Computed values

CuSBr in P$\bar{3}$m1 was studied in r²SCAN+rVV10, where its abs(C$_Q$) for S equals 25.3 MHz, its highest-frequency S NQR line equals 12.6 MHz, its principal EFG component V$_{zz}$ at the Br site equals -5.36 ×10²¹ V/m², its EFG asymmetry parameter η at the Br site equals 0.05, its abs(C$_Q$) for Br equals 40.0 MHz and its highest-frequency Br NQR line equals 20.0 MHz.

Within r2SCAN meta-GGA, Li3DySe3 in R-3 is found to have an electron mass m* in the basal (ab) plane of 0.86 m_e and an electron effective mass m$_e$* along the c direction of 4.1 m_e.

Within r²SCAN+rVV10, LiCa$_2$PaTe$_4$ in P2/m is found to have an enthalpy of formation of -1.4 eV/atom.

Within r²SCAN+rVV10, C7H4IN in P21/c is found to have a V/N of 13 Å^3/atom.

Bi$_2$S$_3$ in R$\bar{3}$m was studied in HSE06+D3, where its computed direct gap E$_g$^dir equals 1.11 eV and its crystal density equals 6.90 g cm⁻³. In experiments on Bi2S3 (Pnma), the smallest direct gap is 1.7 eV (electrodeposited film) and the density is 7 g/cm³.

Within r2SCAN meta-GGA, Sr$_2$CaPt$_4$Zn$_3$ in P$\bar{4}$m2 is found to have a CIE L* of 78, an a* coordinate in CIELAB color space of -1, a CIELAB b* (+ yellow, − blue) of 11 and a chroma C* of 11.

Within r2SCAN meta-GGA, ScZrRhCu in F$\bar{4}$3m is found to have a V/N of 17 Å^3/atom.

CsVOF$_3$ in Pbam was studied in r²SCAN+U, where its 1D u$_{rms}$(Cs) at 0 K equals 0.048 angstrom, its 1D u$_{rms}$(V) at 0 K equals 0.043 angstrom, its 1D u$_{rms}$(O) at 0 K equals 0.075 angstrom and its 1D u$_{rms}$(F) at 0 K equals 0.068 angstrom.

monoclinic ferrocene (C$_{10}$H$_{10}$Fe) (under 4 GPa) was studied in r²SCAN+D3(BJ), where its unit-cell parameter a equals 5.298 angstrom, its b lattice parameter equals 7.617 angstrom, its unit-cell parameter c equals 9.201 angstrom, its crystal density equals 1.990 g cm⁻³, its mean NN distance equals 1.120 angstrom and its minimum distance from Fe to its nearest neighbors equals 2.015 angstrom.

CoNb2(P2O7)3 in P21/c was studied in r²SCAN+U, where its distance between the nearest phosphorus and oxygen atoms equals 1.47 angstrom, its distance between the nearest niobium and oxygen atoms equals 1.95 angstrom and its distance between the nearest cobalt and oxygen atoms equals 2.05 angstrom.

Within GLLB-SC, ordered Mg$_{0.75}$Cd$_{0.25}$O in Pmmm is found to have a computed direct gap E$_g$,dir of 4.674 eV.

CaZn$_2$As$_2$ in P$\bar{3}$m1 was studied in r²SCAN with spin–orbit coupling (remark: The undoped crystal's own electrons and holes change the coefficient by 10 μV/K or more up to 10¹⁸ per cm³ at 900 K, and the second set's often at heavier doping and lower temperature too. Those values hang on the gap, and on giving electrons and holes the same relaxation time. r2SCAN usually makes a gap too narrow. HSE06 gives these bands a gap of 1.18 eV), where its intrinsic thermopower at 600 K with a scattering rate proportional to the density of states equals -132 μV K⁻¹ and its intrinsic thermopower at 900 K with a scattering rate proportional to the density of states equals -66 μV K⁻¹.

SrMgRhZn$_2$ in P4/mmm was studied in r2SCAN meta-GGA, where its bulk resistivity times mean free path along the axis where the product is largest equals 18.4 ×10⁻¹⁶ Ω m².

Ba3B2N4 in P212121 was studied in HSE06 hybrid DFT, where its computed electronic band gap equals 3.6 eV.

Within r2SCAN meta-GGA, Ba$_2$EuNbO$_6$ in C2/m is found to have a crystal density of 6.61 g cm⁻³, an energy relative to the most stable decomposition products of -44 meV per atom and a cohesive energy of the solid of 6.16 eV/atom. Measurements on Ba2EuNbO6 (Fm-3m) find a density of 6.75 g/cm³.

Within WC, WPt$_6$Ga in P4/mmm is found to have a V/N of 15 Å^3/atom.

Within HSE06 hybrid DFT, CsH$_3$ in Cmcm is found to have a computed electronic band gap of 3.9 eV.

A thin film exposing the (100) face of Tl$_2$HSBr (thickness ≈ 12 Å, indices referred to the ordered cell) was studied in HSEsol, where its ionization energy equals 5.3 eV.

RbInTe2 in I4/mcm was studied in phonons at Γ and the response to a field (r²SCAN+rVV10), where its zero-frequency dielectric constant ε(0) given to AMSET equals 9.5 and its effective phonon energy for polar optical scattering equals 17 meV.

Sc$_6$Rh$_5$Ag in Immm was studied in r2SCAN meta-GGA, where its bulk resistivity times mean free path along the axis where the product is largest equals 19.9 ×10⁻¹⁶ Ω m².

Within DFT-LDA, Cs$_3$Ag$_3$Sb$_2$ in R$\bar{3}$m is found to have a hole effective mass (harmonic mean over directions) of 0.628 m_e.

anti-K2NiF4-type Ca$_4$Bi$_2$O was studied in r²SCAN+rVV10, where its bulk modulus B equals 51 GPa.

Within r2SCAN meta-GGA, BiAm$_3$O$_3$ in C2/m is found to have a per-atom electron population of the occupied Am(5f) states of 6.4, a centre of gravity of the occupied Am 5f states with respect to the Fermi energy of -0.80 eV, a per-atom electron population of the occupied O(2p) states of 4.7 and a centre of gravity of the occupied O 2p states with respect to the Fermi energy of -4.62 eV.

BaCa2Te3 in P-3m1 was studied in r²SCAN+rVV10, where its per-atom electron population of the occupied Ba(5p) states equals 6.0, its centroid of the occupied Ba 5p PDOS (E$_{VBM}$ = 0) equals -12.84 eV, its per-atom electron population of the occupied Te(5s) states equals 1.8, its centroid of the occupied Te 5s PDOS (E$_{VBM}$ = 0) equals -9.85 eV, its per-atom electron population of the occupied Te(5p) states equals 5.4 and its centroid of the occupied Te 5p PDOS (E$_{VBM}$ = 0) equals -1.46 eV.